Calculated properties

Formula  Symmetry  Functional  Computed band gap in one spin channel [eV]
MnSeAt  Pmmn  hybrid DFT (HSE06)  2.54
F₁₂K₆Sb  R3̄, #148  hybrid DFT (HSE06)  5.82
NiO₈Tc₂Tl  C2/m, #12  hybrid DFT (HSE06)  3.96
Mn3AsO8  P63mc  hybrid DFT (HSE06)  4.62
RbMnUS3  Cmcm  hybrid DFT (HSE06)  3.51
NaNiO₈Tc₂  C2/m, #12  hybrid DFT (HSE06)  4.05
Ag₃Br₂F₆Sn  C2/m, #12  hybrid DFT (HSE06)  3.19
LiO₅S₂Ti₂Y₂  Immm, #71  hybrid DFT (HSE06)  2.82
Ba3Mn2ScO9  P-3m1  hybrid DFT (HSE06)  2.75
RbNpS3  Pm-3m  hybrid DFT (HSE06)  3.39
Rb3LiSc2Cl9  P-3m1  hybrid DFT (HSE06)  5.71
FeLa₂NiO₆  C2/m, #12  hybrid DFT (HSE06)  3.75
monoclinic Cr3Se4  C2/m  hybrid DFT (HSE06)  2.14
MnCr2IrO8  Cmmm  hybrid DFT (HSE06)  3.03
Au₂NaO₄  I4₁/a, #88  hybrid DFT (HSE06)  3.57
F₆Fr₂MgNa  Fm3̄m, #225  hybrid DFT (HSE06)  9.01
Cs2CmBr6  P-3m1  hybrid DFT (HSE06)  5.43
CoMn2S4  C2/m  hybrid DFT (HSE06)  2.24